First-principles data

Within SCAN+rVV10, ScCuIn [P63/mmc] is found to have a cell volume V of 109.8 Å³ and a number of atoms in the cell of 6.